crystal & symmetry & system & method & incompressibility [GPa] \\
\hline
Ti$_{3}$TaRu$_{4}$ & P4/mmm & - & PET-MAD-S 1.6 (machine-learned potential) & 159 \\
ScLu$_{2}$TaO$_{7}$ & Cmcm & - & MACE-MPA-0 (machine-learned potential) & 176 \\
HfTaIr6 & P4/mmm & - & r2SCAN & 325 \\
Hf3Ni2Cu3 & P-62m & - & r2SCAN & 147 \\
Ca2CdO3 & P-3m1 & - & PET-OMAD-S (machine-learned potential) & 119 \\
Ba4PtF & Cmcm & - & r2SCAN & 18 \\
InAl3As4 & R3m & - & r2SCAN+rVV10 & 72 \\
Y2SiSe & P4/mmm & - & LDA & 86 \\
Ca4BiTe2Br & Cccm & - & PET-OMat-S+D3(BJ) (machine-learned potential) & 38 \\
Pd$_{2}$PtAu & P4/mmm & - & r2SCAN & 193 \\
NbAg$_{2}$ & Immm & cell parameters taken from NbPd$_{2}$ & PET-OMat-S (machine-learned potential) & 215 \\
Ca3Mn3N5 & P-1 & - & r2SCAN & 103 \\